Computed values

1. intermetallic La₃Cu₃Ga [Cmcm, no. 63]: r2SCAN Ga 4s orbital occupancy per atom 1.2, E_F-referenced center of mass of the occupied Ga 4s partial DOS -6.32 eV, Ga 4p orbital occupancy per atom 2.5, E_F-referenced center of mass of the occupied Ga 4p partial DOS -1.87 eV
2. actinium cobalt iron oxide (Ac₄Co₃FeO₁₂) [P1̄, no. 2]: HSE06 (remark: In HSE06's run a moment on Co fell from 1.57 to 0.16 μB. In many like cases that we examined, a state that kept its moment lay lower in HSE06, so this gap may be a higher state's, and far off) maximum absolute local magnetic moment on Fe (atomic-sphere integration) 3.96 Bohr magnetons, maximum absolute local magnetic moment on Co (atomic-sphere integration) 3.07 Bohr magnetons, maximum absolute local magnetic moment on O (atomic-sphere integration) 0.11 Bohr magnetons
3. KAsP2O8 [P-3]: r2SCAN magnitude of the As quadrupole coupling constant 2.44 MHz, highest nuclear quadrupole resonance frequency of arsenic 1.22 MHz, V_zz(P) -5.86 ×10²¹ V/m², EFG asymmetry (P) 0.00
4. antiperovskite SnCo₃C: r2SCAN (remark: metallic, and in good metals electrons carry most of the heat) Pugh's ratio B/G 2.12, longitudinal wave velocity 6.29 km/s, transverse wave speed c_T 3.39 km/s, Debye-averaged speed of sound 3.78 km/s, T_Debye 503 K, lower limit of lattice thermal conductivity 1.5 W/m·K